Computed values

With r2SCAN with HSE06 band edges, we obtain for a strontium vacancy in K2NiF4-type Sr$_{2}$HfO$_{4}$ (remark: further charges may be stable; The perfect crystal gains by a distortion that a defect or a carrier set off in another calculation, so it is probably unstable at 0 K, and these numbers are for the undistorted form) a number of unpaired spins in charge state +2 of 0.00, a number of unpaired spins in charge state 0 of 0.00, a number of unpaired spins in charge state -1 of 1 and a number of unpaired spins in charge state -2 of 0.00.